Q: What does r2SCAN give for ScHfRh2 intermetallic (Fm-3m) (remark: elastically unstable)?
A: The elastic modulus c11 is 162 GPa, the elastic modulus c12 is 174 GPa and the elastic modulus c44 is 60.4 GPa.

Task: estimate the r2SCAN result for Sr4Au3Zn intermetallic (Pmm2).
Answer: elastic modulus c11 52.8 GPa, elastic modulus c12 31.3 GPa, elastic modulus c13 27.3 GPa, elastic modulus c22 60.9 GPa, elastic modulus c23 30.3 GPa and elastic modulus c33 49.3 GPa

Task: estimate the r2SCAN result for Pd5Si2 (palladium silicide) (C2/c).
Answer: elastic modulus c44 44.7 GPa, elastic modulus c55 41.6 GPa, elastic modulus c66 44.1 GPa, elastic modulus c15 25.9 GPa, elastic modulus c25 9.6 GPa and elastic modulus c35 0.6 GPa

Task: estimate the r2SCAN result for Sc3Zr2Al intermetallic (Cmmm).
Answer: elastic modulus c44 53.9 GPa, elastic modulus c55 62.6 GPa and elastic modulus c66 67.4 GPa

Q: What does r2SCAN give for SrGa2S4 (Fddd)?
A: The elastic modulus c11 is 104 GPa, the elastic modulus c12 is 22.0 GPa, the elastic modulus c13 is 25.1 GPa, the elastic modulus c22 is 88.9 GPa, the elastic modulus c23 is 23.9 GPa and the elastic modulus c33 is 59.0 GPa.

Task: estimate the r²SCAN+rVV10 result for K2TiS3 (potassium titanium sulfide) (C2/c).
Answer: elastic modulus c46 -0.5 GPa

Task: estimate the r2SCAN result for YCuAg intermetallic (C2/m).
Answer: elastic modulus c46 1.8 GPa

Task: estimate the r²SCAN+rVV10 result for CdS (cadmium sulfide) (I4/m) (remark: elastically unstable).
Answer: elastic modulus c16 -3.1 GPa

Task: estimate the r2SCAN result for Al3INa4O12Si3 (P-43n).
Answer: elastic modulus c11 93.1 GPa, elastic modulus c12 44.6 GPa and elastic modulus c44 35.8 GPa

Task: estimate the r2SCAN result for Ti2Mo2C3 (titanium molybdenum carbide) (C2/m).
Answer: elastic modulus c46 -3.7 GPa

Task: estimate the r²SCAN+rVV10 result for C16H22N2 (P-1).
Answer: elastic modulus c45 0.9 GPa, elastic modulus c46 1.3 GPa and elastic modulus c56 -1.2 GPa

Q: What does r²SCAN+U and HSE06 give for FeLiO4Si (Pc)?
A: The elastic modulus c46 is -0.4 GPa.